crystal; space group; functional; result
CsCl-type RuSi; Pm-3m; DFT-PBEsol; "cell volume (Z = 1) 24.64 Å³; volume per atom 12.32 Å³"
HP-Bi2O3; -; r2SCANh; "cell volume 319.6 Å³; number of atoms in the cell 20; volume per atom 15.98 Å³"
RhPt5Te12; C2/m; r2SCAN+rVV10; cell volume (Z = 2) 940.3 Å³
Be4Ra2AsP3; Amm2; DFT-PBEsol; "cell volume 372.2 Å³; number of formula units Z 2; volume per atom 18.61 Å³"
Mn2Cs7Br11; C2/m; r2SCAN+rVV10; cell volume (Z = 2) 1448 Å³
VAtO5; Cc; r2SCAN+rVV10; "cell volume 376.0 Å³; number of atoms in the cell 28"
Ti3AlC; Pm-3m; DFT (LDA); cell volume (Z = 1) 69.29 Å³
InAs; -; DFT-PBE; "cell volume 238.9 Å³; number of atoms in the cell 8"
Cr2Ti2C3; R-3m; DFT-PBEsol; "cell volume (hexagonal axes) 205.8 Å³; number of atoms in the cell 21; volume per atom 9.800 Å³"
ZrFe6Sn6; P6/mmm; DFT (r2SCAN); "cell volume (13 atoms) 222.4 Å³; volume per atom 17.11 Å³"
portlandite (CaO2H2); -; hybrid DFT (HSE06); "cell volume 55.95 Å³; number of atoms in the cell 5"
cubic BiNa3; -; DFT-PBEsol; cell volume (Z = 4) 438.4 Å³